Computed values

Formula & Symmetry & System & Functional & Result \\
\hline
Al$_2$CuIrRu$_2$ & F222, orthorhombic & - & DFT-PBEsol & lowest zone-center optical phonon frequency (negative if imaginary) -85.44 cm-1 \\
VMo$_2$C$_2$ & R-3m, rhombohedral & - & DFT-PBEsol & lowest zone-center optical phonon frequency (negative if imaginary) 120.0 cm-1; basal-plane ρ$_e$-ph at room temperature 20.94 μΩ-cm; e-ph resistivity at room temperature (I ∥ c) 40.09 μΩ-cm; λ$_e$-ph 0.597; electronic mean free path at room temperature 3.979 nm \\
Nb (niobium metal) & Fddd, orthorhombic & - & DFT-PBEsol & lowest zone-center optical phonon frequency (negative if imaginary) 19.67 cm-1 \\
Ga$_3$InZn$_2$O$_8$ & R-3m, rhombohedral & - & r2SCAN+D3(BJ)-ATM & lowest zone-center optical phonon frequency (negative if imaginary) 105.8 cm-1; average ε$_∞$ 3.955; long-wavelength refractive index n$_∞$ averaged over polarisation directions 1.989; linear birefringence (e-ray index minus o-ray index) 0.034 \\
Cd$_3$MgS$_3$Se & P3m1, trigonal & - & DFT (LDA) & lowest zone-center optical phonon frequency (negative if imaginary) 31.53 cm-1 \\
TlRu$_2$Sc$_3$ & P4/mmm, tetragonal & in the Sc$_3$Ru$_2$Al lattice & PET-OMAD-S (machine-learned potential) & lowest zone-center optical phonon frequency (negative if imaginary) 78.17 cm-1 \\
Ga$_2$Ru & Fddd, orthorhombic & 3 GPa & DFT-r2SCAN & lowest zone-center optical phonon frequency (negative if imaginary) 83.13 cm-1 \\
Cd$_2$Pb$_2$S$_3$Se & R-3m, rhombohedral & sheared by +1.2% between the [1-100] and [0001] axes & DFT-PBEsol & lowest zone-center optical phonon frequency (negative if imaginary) 46.66 cm-1 \\